Calculations on 4Hc-TaSe2 (space group P63mc) with r²SCAN+rVV10 yield a vibrational contribution to the entropy at 50 K of 10.8 J/(mol K), a vibrational contribution to the entropy at 100 K of 34.5 J/(mol K), a vibrational contribution to the entropy at 200 K of 74.7 J/(mol K), a vibrational contribution to the entropy at 298 K of 102.3 J/(mol K), a vibrational contribution to the entropy at 600 K of 153.0 J/(mol K) and a vibrational contribution to the entropy at 1000 K of 190.8 J/(mol K).
Calculations on Mg3Al4Ge2 (space group P-62m) with r²SCAN yield a hull distance of 106 meV per atom, an atomisation energy per atom of 3.10 eV per atom, a density of states at the Fermi level of 0.33 per eV per atom, a Sommerfeld constant without mass enhancement of 7.11 mJ/(mol K²) and a density of 3.26 g/cm³.
Calculations on MgPtZn2 (space group I4/mmm) with r²SCAN yield a hull distance of 4 meV per atom, an atomisation energy per atom of 3.13 eV per atom, a density of states at the Fermi level of 0.22 per eV per atom, a Sommerfeld constant without mass enhancement of 2.04 mJ/(mol K²), a density of 9.90 g/cm³ and a formation enthalpy with spin-orbit coupling of -0.529 eV per atom.
Calculations on TaCoCuAl (space group F-43m) with PBEsol yield a lowest optical phonon frequency at Γ (imaginary shown as negative) of 147.0 cm-1, an orientation-averaged linear thermal expansion coefficient αL(300 K) of 9.211 10⁻⁶/K, a thermodynamic Grüneisen parameter γth at 300 K of 1.927, a constant-pressure heat capacity (Cp) at 300 K of 93.72 J/(mol K) and an entropy S at T = 298.15 K of 125.68 J/(mol K).
Calculations on Sr2HfNbO6 (space group P4/mmm) with r²SCAN yield a hull distance of 42 meV per atom, an atomisation energy per atom of 6.67 eV per atom, a density of states at the Fermi level of 0.13 per eV per atom, a Sommerfeld constant without mass enhancement of 3.0 mJ/(mol K²), a density of 6.63 g/cm³ and a formation enthalpy with spin-orbit coupling of -3.331 eV per atom.
Calculations on ScPd2Cu2 (space group C2/m) with r²SCAN yield a hull distance of 116 meV per atom, an atomisation energy per atom of 4.47 eV per atom, a density of states at the Fermi level of 0.47 per eV per atom, a Sommerfeld constant without mass enhancement of 5.50 mJ/(mol K²) and a density of 8.77 g/cm³.
With r²SCAN+U+rVV10, we obtain for KFeH4P4O14 (space group P-1) a vibrational contribution to the entropy at 50 K of 29 J/(mol K), a vibrational contribution to the entropy at 100 K of 94 J/(mol K), a vibrational contribution to the entropy at 200 K of 228 J/(mol K), a vibrational contribution to the entropy at 298 K of 346 J/(mol K), a vibrational contribution to the entropy at 600 K of 629 J/(mol K) and a vibrational contribution to the entropy at 1000 K of 888 J/(mol K).
With r²SCAN, we obtain for HfTi2NiIr2Al3 (space group Amm2) a hull distance of 31 meV per atom, an atomisation energy per atom of 5.90 eV per atom, a density of states at the Fermi level of 0.16 per eV per atom, a Sommerfeld constant without mass enhancement of 3.33 mJ/(mol K²), a density of 9.63 g/cm³ and a formation enthalpy with spin-orbit coupling of -0.858 eV per atom.
With harmonic phonons in HSE06 (as a correction to r²SCAN's), we obtain for NaGaGe2O6 pyroxene a S_vib (298 K, HSE06) of 188 J/(mol K), a harmonic vibrational specific heat Cv at T = 298 K calculated with HSE06 of 183 J/(mol K), an ω_upper/ω_lower of the lowest phonon gap (HSE06, 1 if none) of 1.23, a HSE06 hybrid-functional frequency of the top Gamma-point mode excluding the LO shift of 947 cm-1, a frequency of the most unstable phonon mode in HSE06 (negative, or 0 if all modes are stable) of 0 cm-1 and a wavenumber of the lowest-lying q = 0 optical phonon at the HSE06 level (negative for an unstable mode) of 95 cm-1.
Calculations on Ni2InAuSn2 (space group P-4m2) (cell parameters taken from Cu2InAuSn2) with PBEsol+DMFT yield a γel of 8.820 mJ/(mol K²).
With PBEsol+DMFT, we obtain for NbZr2CN2 (space group Imm2) (cell parameters taken from HfZr2CN2) a γel of 4.998 mJ/(mol K²).
Calculations on spinel ZnTi2O4 ((111) biaxial strain, ε = +2%) with PBEsol+DMFT yield a γel of 27.342 mJ/(mol K²).
With r²SCAN+rVV10, we obtain for amorphous Hf57Ta43 oxide (remark: a learned potential made the glass) a phonon entropy at 300 K of 2.45 k_B per atom and a vibrational zero-point energy of 69.7 meV per atom.
With r²SCAN, we obtain for Mg6Co2In (space group Immm) a hull distance of 96 meV per atom, an atomisation energy per atom of 2.41 eV per atom, a density of states at the Fermi level of 0.39 per eV per atom, a Sommerfeld constant without mass enhancement of 8.28 mJ/(mol K²) and a density of 3.65 g/cm³.
With PBEsol+DMFT, we obtain for LuNi2Al5 (space group Immm) a γel of 5.560 mJ/(mol K²).
With r²SCAN, we obtain for MnScCr2Se6 (space group R3) a hull distance of 100 meV per atom, an atomisation energy per atom of 3.96 eV per atom, a density of states at the Fermi level of 0.37 per eV per atom, a Sommerfeld constant without mass enhancement of 8.7 mJ/(mol K²) and a density of 5.27 g/cm³.